{"formula": "BiZnAu", "sg": "R-3m, No. 166", "xc": "r2SCAN+rVV10", "calculated 1L band gap [eV]": 0.00}
{"formula": "Fe3Sb2O4Br4", "sg": "Cmce, No. 64", "xc": "r2SCAN+U+rVV10", "calculated 1L band gap [eV]": 2.38, "calculated minimum direct band gap of the monolayer [eV]": 2.39, "calculated monolayer band gap with spin-orbit coupling [eV]": 2.36}